At the r²SCAN level, monoclinic Hf2Ta2C3 (C2/m) shows an average volume per atom of 13.3 Å³ per atom.
At the r2SCAN+rVV10 level, tetragonal La2Ni4P3 (I-4m2) shows an average volume per atom of 16.2 Å³ per atom.
According to r²SCAN, monoclinic Ag5Zn2Al5 (C2/m) has an average Bader volume per Ag atom of 19.1 Å³, an average Bader volume per Zn atom of 15.1 Å³ and an average Bader volume per Al atom of 13.4 Å³.
At the SOGGA11 level, tetragonal LaYS2 (P4/mmm) (remark: without LO-TO splitting) shows a highest Γ-point phonon frequency of 294 cm⁻¹.
According to rVV10, tetragonal carbon dioxide (CO2) (P42/mnm) has a lowest optical phonon frequency at Γ (imaginary shown as negative) of 101.3 cm⁻¹.
At the r2SCAN with HSE06 band edges level, V3Pt/diamond(001) (remark: this method failed its lab check) shows an Ec − EF at the interface of 3.95 eV and an EF − Ev at the interface of 1.34 eV.
At the r²SCAN level, tetragonal CrMn2Pt9 (P4/mmm) shows a B0 of 232 GPa.
At the r2SCAN+rVV10 level, monoclinic PaSnS4 (C2/m) shows a dNN(Pa–S) of 2.63 angstrom and a dNN(Sn–S) of 2.70 angstrom.
According to r2SCAN+rVV10, orthorhombic POCl3 (Pnma) has an effective electron mass in the b direction of 1.1 m0, a c-axis electron effective mass of 1.7 m0 and an electron m* (∥ a) of 2.7 m0.
According to r²SCAN, hexagonal LaWB4 (P6/mmm) has a net magnetic moment μ of 0.00 μB/atom.
According to r²SCAN, orthorhombic Cu3MnGa2Se6 (Fdd2) has a net magnetic moment μ of 0.33 μB/atom.
According to r2SCAN+U+rVV10, orthorhombic CoWTeO6 (P21212) has an average spin moment ms per Co site including the moments it induces of 3 μ_B.
At the r²SCAN level, ZrFeAl (Amm2) shows a mean net atomic charge of Zr from Bader analysis of 1.19 e, a mean net atomic charge of Fe from Bader analysis of -1.12 e and a mean net atomic charge of Al from Bader analysis of -0.07 e.
At the rev-vdW-DF2 level, monoclinic SrCaPb2TeS3 (Pm) shows a ΔHf of -1.33 eV per atom.
At the HSE06 level, hexagonal RhInGe (P-62m) shows a theoretical Eg of 0.00 eV.
At the r²SCAN level, orthorhombic MoMnNi2P4 (Pmm2) shows a dNN(Ni–P) of 2.25 angstrom, a dNN(Mn–P) of 2.30 angstrom and a dNN(Mo–P) of 2.46 angstrom.